DFT results

Compound; Symmetry; Case; Functional; Remark; Result
Au2CoF8; C2/m, no. 12; -; DFT-r2SCAN; -; mean spins with what they induce (Co) 3.62 μB
CdS2SeZn2(10-10) slab; P6_3mc, no. 186; t_film = 10.3 Å; DFT-HSE06; -; surface electron affinity 3.74 eV
RuGe(100) (P2_13) with a CdS(11-20) (P6_3mc) overlayer; -; -; r2SCAN+rVV10 with HSE06 band edges; -; "valence offset (film less substrate) -1.28 eV; conduction offset (film less substrate) 0.37 eV"
Mn2TaTi; P4/mmm, no. 123; -; DFT-r2SCAN; -; "field gradient Vzz (Ti) 0.39 ×10²¹ V/m²; field gradient's asymmetry (Ti) 0.00; quadrupole coupling size (Ti) 2.35 MHz; highest NQR line (Ti) 0.504 MHz; field gradient Vzz (Ta) -2.80 ×10²¹ V/m²; field gradient's asymmetry (Ta) 0.00"
Cr2N6Y3; C2/m, no. 12; -; DFT-r2SCAN; -; density 5.73 g/cm³
amorphous Si–H (95 at.% Si and 5 at.% H, 2.219 g/cc); -; -; r2SCAN+rVV10; a learned potential made the glass; "Young's modulus 109.446 GPa; mean bond length 2.364 Å; formation energy 0.263 eV/atom; pressure -0.773 GPa"
platinum monosulfide; P4_2/m, no. 84; S self-interstitial, at the allowed chemical potentials that minimize its formation energy; r2SCAN with HSE06 band edges; -; "formation energy with Fermi level at valence band top (charge +3) 2.79 eV; formation energy with Fermi level at valence band top (charge +2) 3.00 eV; formation energy with Fermi level at valence band top (charge +1) 3.22 eV; formation energy with Fermi level at valence band top (charge 0) 4.07 eV"
Al2CaGe2; P-3m1, no. 164; -; DFT-r2SCAN; -; resistivity times mean free path along worst axis 485 ×10⁻¹⁶ Ω m²
AuC2GaSc4; P-6m2, no. 187; -; DFT-r2SCAN; -; "resistivity times mean free path along worst axis 88.2 ×10⁻¹⁶ Ω m²; spin polarisation of current -10 %"
AsGaNi5; P4/mmm, no. 123; -; optB86b-vdW; -; density of states within about 0.2 eV of the Fermi level 0.234 states/eV per atom
Ca2MgAu4Ga3; P-4m2; -; BLYP; -; calculated band gap 0.00 eV
Cl6CuK2V; C2, no. 5; -; DFT-HSE06; -; calculated least direct gap 2.01 eV
MoO3(100) (Pnma) contacted by RhSi(110) (P2_13); -; -; r2SCAN+rVV10 with HSE06 band edges; this method failed a lab check: a barrier's change between two metals on one substrate; "electron barrier 0.17 eV; hole barrier 3.03 eV"
F6Li2MnV; R3, no. 146; -; DFT-HSE06; -; calculated band gap 3.65 eV
As4BeMgSn2; I-4, no. 82; -; DFT-HSE06; -; calculated smallest direct gap 1.236 eV
Mg2MnHfO6; R3; at 600 K; r2SCAN+U; -; "median free path (heat carriers) 34 nm; median speed (heat carriers) 3.8 km/s; median lifetime (heat carriers) 6.8 ps"
zirconium tritelluride; P2_1/m, no. 11; -; r2SCAN+rVV10; -; "rms displacement at 298 K (Zr, a) 0.088 Å; rms displacement at 298 K (Zr, b) 0.082 Å; rms displacement at 298 K (Zr, c) 0.089 Å; rms displacement at 298 K (Te, a) 0.091 Å; rms displacement at 298 K (Te, b) 0.101 Å; rms displacement at 298 K (Te, c) 0.107 Å"
BS3Sm; Pna2_1, no. 33; -; DFT-r2SCAN; -; "electron Frohlich coupling 2.69; electron polaron binding 83 meV; electron polaron mass 3.4 m_e; mean longitudinal polar phonon 30 meV"
Sr3Au9Ga2; Immm; -; DFT-r2SCAN; -; states at Fermi level with spin-orbit coupling 0.35 per eV per atom
AuGaPd; P-62m, no. 189; -; DFT-r2SCAN; -; states at Fermi level with spin-orbit coupling 0.18 per eV per atom
AgAuP3; C2/m; -; DFT-r2SCAN; By 300 K the gap moves by over half of itself, which is too much for a theory of second order; "Frohlich binding (hole) 2 meV; Frohlich binding (electron) 2 meV"
B6Ba2MgO12; R-3, no. 148; -; HSE06, of the electrons alone, at long wavelengths; -; "birefringence 0.113; refractive index 1.650"
sinoite (disilicon dinitride oxide); -; vacant N site next to a vacant Si site; DFT-HSE06; "v_N–v_Si can rearrange into a lower defect; v_N can rearrange into a lower defect; a lower state of v_Si(+1) may be missing; v_Si can rearrange into a lower defect"; binding energy (positive if they attract) (v_N(+1) + v_Si(+1) → v_N–v_Si(+2)) 1.89 eV
Ga4Sb2SeSn; I-42m, no. 121; Sn-site N, at the allowed chemical potentials that minimize its formation energy; r2SCAN+rVV10 with HSE06 band edges; -; formation energy with Fermi level at valence band top (charge +1) 2.49 eV